Calculations on hexagonal Y2Al (P6_3/mmc) with r2SCAN meta-GGA yield a unscreened plasma energy of free electrons of 2.87 eV, a least unscreened plasma energy over polarisations of 2.55 eV, a lowest plasmon of 12.93 eV, a plasmonic quality −ε1/ε2 at 633 nm of 0.09, a sunlight absorbed by an opaque piece of 48 % and a daylight through a 10 nm film of 34 %.